Cs2KPuCl6 in P21/c by HSE06 -> calculated minimum direct energy gap 3.77 eV
Ba12SrAg5 in Immm by r2SCAN -> magnetization M 0.07 Bohr magnetons per atom
CoZrGe in Pnma by r2SCAN (remark: metallic, and in good metals electrons carry most of the heat) -> B/G 1.79, longitudinal wave velocity 5.73 km s⁻¹, transverse sound velocity 3.24 km s⁻¹, Debye velocity 3.61 km s⁻¹, Debye temp. 430 K, κ_L,min 1.1 W/(m·K)
HfTi2Ni2Pd2As4 in Pm by r2SCAN -> total DOS at the Fermi energy calculated with SOC 0.18 per eV per atom
IrAsSe in Pca21 by r2SCAN -> centroid of the Ir-projected phonon DOS 157 1/cm, centroid of the As-projected phonon DOS 232 1/cm, centroid of the Se-projected phonon DOS 213 1/cm
Cs2N2Br in C2/m by r2SCAN+rVV10 -> mean Bader effective charge Q_B of Cs 0.81 e, mean Bader effective charge Q_B of N -0.39 e, mean Bader effective charge Q_B of Br -0.84 e
CdHfB2O6 in R-3 by r2SCAN -> magnetization M 0.00 Bohr magnetons per atom
Na3InV2O8 in C2/m by r2SCAN -> electric field gradient V_zz at In -2.32 ×10²¹ V/m², EFG asymmetry parameter η at the In site 0.20, magnitude of e²qQ/h at the In site 43.4 MHz, highest In NQR frequency 7.21 MHz, electric field gradient V_zz at V -1.05 ×10²¹ V/m², EFG asymmetry parameter η at the V site 0.23
CeTlK2Cl6 in P21/c by r2SCAN+U -> mean Bader effective charge Q_B of K 0.88 e, mean Bader effective charge Q_B of Tl 0.76 e, mean Bader effective charge Q_B of Ce 2.09 e, mean Bader effective charge Q_B of Cl -0.77 e
Ga12La13 in Immm, non-spin-polarized by r2SCAN+rVV10 -> formation energy per atom -0.55 eV/atom
Nb3PaK4O12 in Im-3m by r2SCAN shifted to the HSE06 gap -> refractive index in the long-wavelength limit 2.17, electronic dielectric constant 4.69, refractive index n (λ = 589 nm) 2.25, Abbe value 18, direct absorption edge (α = 1 μm⁻¹) 3.87 eV, calculated excess of the optical onset over the energy gap 0.43 eV
MnCaBaF7 in P21/c by HSE06 -> calculated band gap 3.91 eV
Ga4PtIrY2 in Amm2 by r2SCAN -> R(450 nm) 45 %, R(550 nm) 53 %, R(633 nm) 55 %, R(650 nm) 54 %
PdRh8Y3 in R3m by r2SCAN -> average atomic basin volume of yttrium from Bader analysis 14.2 Å³, average atomic basin volume of rhodium from Bader analysis 17.9 Å³, average atomic basin volume of palladium from Bader analysis 18.6 Å³
Sc2O2Se in P63/mmc, calculated at 300 K by r2SCAN -> frequency below which phonons contribute 50% of κ_L 111 1/cm, frequency below which phonons contribute 90% of κ_L 232 1/cm
Sc4MoN4 in P4/nmm by r2SCAN -> formation energy per atom -1.90 eV/atom
SnCu3Li7Na4Te9(710) surface in C2221 by r2SCAN -> surface formation energy 0.28 J m⁻²
Ti3Bi in Cmcm by r2SCAN -> maximum ρλ over the transport axes 35.9 ×10⁻¹⁶ Ω m²
Ta3CSe3 in R-3 by r2SCAN+rVV10 -> density of electronic states at ε_F 0.39 per eV per atom
Pt2KS3 in R-3m, v_S center by DD-RSH-CAM -> (+/2+) CTL below the CBM 2.42 eV, (0/+) CTL above the VBM 0.52 eV, (0/+) CTL below the CBM 1.98 eV, (-/0) CTL above the VBM 2.08 eV, (-/0) CTL below the CBM 0.42 eV
AlZnSbTe in R3m by HSE06 -> calculated band gap 2.01 eV
melilite-type ZnCa2Ge2O7(110) surface, outermost layer GeO, subsurface 2 O, from the bulk band edges by HSE06 -> E_vac − E_VBM 7.30 eV
ZrInBa2Te5 in Cmc21 by r2SCAN+rVV10 -> total DOS at the Fermi energy calculated with SOC 0.20 per eV per atom
Sn2PdFeNb2 in I-42d by r2SCAN -> Nb 4d electron count per atom (filled states) 4.2, VBM-referenced center of mass of the occupied Nb 4d partial DOS -2.04 eV, Fe 3d electron count per atom (filled states) 7.0, VBM-referenced center of mass of the occupied Fe 3d partial DOS -1.38 eV, Pd 4d electron count per atom (filled states) 9.1, VBM-referenced center of mass of the occupied Pd 4d partial DOS -4.25 eV
TiCu2K2S4 in P42/mcm by r2SCAN -> energy above the convex hull 0.0 meV per atom, cohesive energy (E_coh) 4.12 eV/atom, density ρ 3.22 g/cm3
C3H3AgN2 in Pbca by r2SCAN+rVV10 shifted to the HSE06 gap -> refractive index in the long-wavelength limit 1.91, electronic dielectric constant 3.66, refractive index n (λ = 589 nm) 1.97, long-wavelength birefringence 0.163, refractive-index anisotropy at 589 nm 0.178, Abbe value 22
C16H10N4 in C2 by r2SCAN+rVV10 -> d_NN(C–H) 1.08 Å, d_NN(C–N) 1.31 Å, first-neighbor distance r(C–C) 1.37 Å
Ti3Si in Pm-3n by LDA (remark: doubtful: it includes the strain energy of another functional's geometry) -> formation energy per atom -0.50 eV/atom
In2Ni2Mg7 in Immm by r2SCAN -> ω_p 5.53 eV, root mean square (RMS) electron velocity on the Fermi surface 8.46 ×10⁵ m/s, ρ_0 × λ 14.2 ×10⁻¹⁶ Ω m², minimum plasma frequency 5.16 eV, max. plasma freq. 5.90 eV, ρ_0λ along the best axis 12.5 ×10⁻¹⁶ Ω m²
CuBaN in P42/mmc by r2SCAN -> R(450 nm) 25 %, R(550 nm) 29 %, R(633 nm) 30 %, R(650 nm) 30 %
Zn15Nd2Ge2 in R-3m by r2SCAN -> maximum ρλ over the transport axes 22.7 ×10⁻¹⁶ Ω m²
AlIrRhTa in I-4m2 by r2SCAN -> ω_p 3.08 eV, root mean square (RMS) electron velocity on the Fermi surface 5.26 ×10⁵ m/s, ρ_0 × λ 29.5 ×10⁻¹⁶ Ω m², minimum plasma frequency 2.22 eV, max. plasma freq. 4.31 eV, ρ_0λ along the best axis 16.4 ×10⁻¹⁶ Ω m²